DFT results

1. Fe5Sn [P-3m1]: r²SCAN reflectivity (450 nm) 48 %, reflectivity (550 nm) 51 %, reflectivity (633 nm) 55 %, reflectivity (650 nm) 57 %
2. ScZnAlSn [No. 47]: r²SCAN reflectivity (450 nm) 64 %, reflectivity (550 nm) 64 %, reflectivity (633 nm) 62 %, reflectivity (650 nm) 61 %
3. Ba2ZnIn3Ga4 [No. 115]: r²SCAN reflectivity (450 nm) 60 %, reflectivity (550 nm) 59 %, reflectivity (633 nm) 59 %, reflectivity (650 nm) 58 %
4. ScMgSn4 [No. 140]: r²SCAN reflectivity (450 nm) 57 %, reflectivity (550 nm) 58 %, reflectivity (633 nm) 61 %, reflectivity (650 nm) 61 %
5. La5Sb4S [No. 71]: r2SCAN+rVV10 reflectivity (450 nm) 36 %, reflectivity (550 nm) 35 %, reflectivity (633 nm) 34 %, reflectivity (650 nm) 35 %
6. AgSb3 [R-3m]: r2SCAN+rVV10 reflectivity (450 nm) 83 %, reflectivity (550 nm) 82 %, reflectivity (633 nm) 81 %, reflectivity (650 nm) 81 %
7. Mg3NiPd2In3 [No. 189]: r²SCAN reflectivity (450 nm) 56 %, reflectivity (550 nm) 61 %, reflectivity (633 nm) 70 %, reflectivity (650 nm) 70 %
8. L10 NiCu: r²SCAN reflectivity (450 nm) 56 %, reflectivity (550 nm) 60 %, reflectivity (633 nm) 61 %, reflectivity (650 nm) 61 %
9. SrCa4InAl5 [P-6m2]: r²SCAN reflectivity (450 nm) 55 %, reflectivity (550 nm) 54 %, reflectivity (633 nm) 53 %, reflectivity (650 nm) 53 %
10. Ca2Rh4AlSi3 [No. 115]: r²SCAN reflectivity (450 nm) 50 %, reflectivity (550 nm) 56 %, reflectivity (633 nm) 63 %, reflectivity (650 nm) 64 %
11. YZr2Cu6 [No. 191]: r²SCAN reflectivity (450 nm) 47 %, reflectivity (550 nm) 60 %, reflectivity (633 nm) 73 %, reflectivity (650 nm) 73 %
12. LaCu2Zn [No. 166]: r²SCAN reflectivity (450 nm) 50 %, reflectivity (550 nm) 54 %, reflectivity (633 nm) 64 %, reflectivity (650 nm) 65 %